First-principles data

crystal & space group & functional & E$_{g}$^dir − E$_{g}$ (DD-r2SCANH) [eV] \\
\hline
monoclinic Ca$_{4}$H$_{5}$(NH)(NH$_{2}$) & Cm & DD-r2SCANH & 1.35 \\